Simulation summary

P42/nmc HfO2(001) on I-42m Cu2CdSiTe4(110) by r²SCAN+rVV10 → separation work 0.39 J/m2, minimum distance across the interface d<sub>min</sub> 1.91 Å, dipole-induced potential shift at the interface 0.09 eV
PtCo<sub>5</sub>MoTi [No. 25] by PET-OMat-S (machine-learned potential) → volume per atom 12.1 Å^3/atom
ZrPbTl<sub>2</sub>S<sub>4</sub> [No. 15], hole carriers by HSE06 + SOC → Seebeck coefficient at 600 K and a carrier concentration of 1e+18 cm⁻³ 468 μV K⁻¹, Seebeck coefficient at 600 K and a carrier concentration of 1e+19 cm⁻³ 274 μV K⁻¹, Seebeck coefficient at 600 K and a carrier concentration of 1e+20 cm⁻³ 114 μV K⁻¹, Seebeck coefficient at 600 K and a carrier concentration of 1e+21 cm⁻³ 56 μV K⁻¹
Cd4BeTe5 [I-4], Ag on Cd's site by the study of a defect (r²SCAN+rVV10, against HSE06's band edges) → defect formation energy for a midgap Fermi level, minimized over the allowed atomic chemical potentials 0.06 eV, ΔH<sub>f</sub> of the defect at E<sub>F</sub> = E<sub>VBM</sub> + E<sub>g</sub>/2 on its energetically preferred site, in its most favorable growth limit 0.06 eV
Pd<sub>4</sub>Mg<sub>2</sub>ScY [No. 166] by r²SCAN → ρ × λ (worst axis) 10.8 ×10⁻¹⁶ Ω m²
Au<sub>4</sub>HgGe<sub>2</sub>S<sub>7</sub> [No. 9] by r²SCAN → crystallographic density D<sub>x</sub> 6.96 g/cm³, energy above the convex hull of competing phases 110 meV per atom, atomization energy per atom 3.19 eV atom⁻¹
Sn<sub>3</sub>Rh<sub>3</sub>Zr<sub>3</sub>Li<sub>2</sub>Na [No. 44], 6 GPa by HSE (remark: without LO-TO splitting) → highest Γ-point phonon frequency 421 cm⁻¹
cubic perovskite SrSiO<sub>3</sub>, point defect Sr<sub>i</sub>, under the most favorable growth conditions for the defect by r²SCAN with HSE06 band edges (remark: further charges may be stable) → formation energy E<sub>f</sub> of the defect with charge +2 for a Fermi level at the top of the valence band 7.26 eV
LaScO<sub>3</sub>(100) (Pnma) on a BaTiO<sub>3</sub>(110) (P4mm) substrate by r²SCAN+rVV10 → separation work 2.82 J/m2, minimum distance across the interface d<sub>min</sub> 1.96 Å, dipole-induced potential shift at the interface -0.14 eV
Fe<sub>2</sub>La<sub>3</sub>Si<sub>7</sub> [No. 65] by r²SCAN → crystallographic density D<sub>x</sub> 5.30 g/cm³
Nb<sub>3</sub>ZrC<sub>2</sub>P<sub>2</sub> [No. 156] by HSE → electronic density of states near the Fermi level (within about 0.2 eV) 0.212 states/eV per atom
Nb<sub>3</sub>Hf<sub>3</sub>Si<sub>2</sub> [No. 155], superlattice with a 1 + 1 repeat by GGA-PBEsol → electronic density of states near the Fermi level (within about 0.4 eV) 1.134 states/eV per atom
BeZnSi2P4 [I-4], temperature: 600, bands: hse06, carriers: holes, doping: 19 by AMSET without the carriers' screening of phonons (r²SCAN's bands fitted to HSE06's, with spin-orbit coupling) → μ<sub>h</sub> (AMSET, 600 K) 99 cm²/(V s), hole drift mobility along the second-best axis at T = 600 K from AMSET 97 cm²/(V s), relative contribution of polar optical phonons to hole scattering in the pure crystal at 600 K 80 %, hole POP scattering rate at 600 K (undoped crystal) 27.2 per ps, AMSET carrier mobility at a p-type doping level of 10¹⁹ cm⁻³ and T = 600 K 53 cm²/(V s), AMSET electrical conductivity at 600 K for a hole concentration of 10¹⁹ cm⁻³ 85 S/cm
Ba<sub>5</sub>B<sub>3</sub>O<sub>9</sub>F [No. 62] by PBE0 → formation enthalpy -3.02 eV atom⁻¹
Fe2Co3NiPd2 [P-1] by EAM (force field) → volume per atom 12.2 Å^3/atom
CeVSbO6 [P-31c] by r²SCAN+U → compression modulus 168 GPa
C6H12N2O5S [P-1] by r²SCAN → r2SCAN E<sub>g</sub> w/o SOC 3.25 eV
Ag<sub>2</sub>SrSb<sub>2</sub> [No. 129] by r²SCAN+rVV10 → electric field gradient V<sub>zz</sub> at Sr 2.25 ×10²¹ V/m², Sr quadrupolar asymmetry parameter η<sub>Q</sub> 0.00, magnitude of C<sub>Q</sub>(Sr) 16.6 MHz, highest zero-field quadrupole resonance frequency of the Sr nuclei 2.76 MHz
Fe9Ge [C2/m], at 20 GPa by PBEsol+DMFT → largest long-lived d-shell local moment in the paramagnetic state 2.080 Bohr magnetons, largest unscreened (instantaneous) d-shell local moment 2.454 Bohr magnetons
Ti3V3MoFe [R-3] by r²SCAN → electronic density of states near the Fermi level (within about 0.4 eV) 1.133 states/eV per atom
Cr$_2$Si$_2$Tb [I4/mmm] by r²SCAN → 450 nm reflectance 41 %, 550 nm reflectance 51 %, 633 nm reflectance 54 %, 650 nm reflectance 52 %
GdAlO3 perovskite [Pnma] by BEEF-vdW → Gd spin moment 6.83 Bohr magnetons; vs observed: ordered moment = 6.1 μB (for Gd, below 0.83 of the Néel temperature, neutron diffraction)
Ba8RhIr2 [C2/m] by r²SCAN+rVV10 → layer height h from lowest to highest nucleus 4.51 Å, bulk interlayer spacing 7.58 Å, nearest atom-pair distance across the interlayer gap 4.58 Å
TiTa6Mo2 [C2/m] by r²SCAN → stiffness coefficient c<sub>11</sub> 309 GPa, stiffness coefficient c<sub>12</sub> 145 GPa, stiffness coefficient c<sub>13</sub> 145 GPa, stiffness coefficient c<sub>22</sub> 316 GPa, stiffness coefficient c<sub>23</sub> 148 GPa, stiffness coefficient c<sub>33</sub> 296 GPa
YIr3Cu2 [P6/mmm] by r²SCAN → bare conduction-electron plasma energy E<sub>p</sub> 3.37 eV, minimum unscreened plasma energy over polarizations 3.18 eV, lowest bulk plasmon energy 14.23 eV, LSPR quality factor −ε′/ε″ (λ = 633 nm) 0.49, solar absorptance of an opaque sample 33 %, T<sub>lum</sub> (film thickness 10 nm) 19 %
melt-quenched amorphous titanium tantalum aluminum oxide (Ta/(Ti+Ta+Al) = 0.31, Al/(Ti+Ta+Al) = 0.2) by r²SCAN+rVV10 (remark: a learned potential made the glass; this method failed its lab check; its conductivities tend to be low) → harmonic Allen-Feldman heat conductivity at room temperature 0.925 W/(m·K), α(300 K) 0.377 mm²/s
Hf<sub>2</sub>MnRb<sub>2</sub>Se<sub>6</sub> [No. 12] by r²SCAN+rVV10 → formation enthalpy -1.46 eV atom⁻¹
CaNb<sub>2</sub>O<sub>4</sub>(010) (Pbcm) with a Ti<sub>2</sub>GaN(0001) (P6<sub>3</sub>/mmc) overlayer by r²SCAN+rVV10 with HSE06 band edges (remark: this method failed a lab check: a barrier's change between two metals on one substrate) → Schottky barrier height for electrons 2.07 eV, Schottky barrier height for holes 0.02 eV
Mn<sub>4</sub>K<sub>3</sub>F<sub>12</sub> [No. 229] by HSE → largest magnitude of the magnetisation integrated over one Mn-centred atomic sphere 4.08 Bohr magnetons
Au<sub>4</sub>CaP<sub>2</sub> [No. 166] by r²SCAN → lowest ω<sub>opt</sub>(Γ) (< 0 if imaginary) -81.26 cm⁻¹
SnLa<sub>2</sub>Te [No. 15] by r²SCAN+rVV10 → volume per atom 34.9 Å^3/atom
TaPbF<sub>7</sub> [No. 11] by r²SCAN → E above hull 0.0 meV per atom, atomization energy per atom 5.13 eV atom⁻¹, crystallographic density D<sub>x</sub> 7.12 g/cm³, formation energy E<sub>f</sub> calculated with spin–orbit coupling (SOC) -3.199 eV atom⁻¹